crystal	space group	case	theory	remark	result
CdZn2Te3	Cc	-	r2SCAN meta-GGA	-	formation energy -0.56 eV per atom
MnAu₇In₂Sb₂ (manganese gold indium antimonide)	I4/mmm, tetragonal	-	r2SCAN meta-GGA	-	net magnetic moment 0.00 μB per atom
CaSc2TiO6	R3	at 300 K	r2SCAN meta-GGA	-	frequency below which heat is carried in 100 nm grains (50%) 98 cm-1; frequency below which heat is carried in 100 nm grains (90%) 238 cm-1
amorphous In₀.₁₉Ge₀.₁₃Sb₀.₁₉Se₀.₄₉	-	-	r2SCAN+rVV10	a learned potential made the glass	harmonic heat capacity (500 K) 0.264 J/(g K); harmonic heat capacity (600 K) 0.265 J/(g K)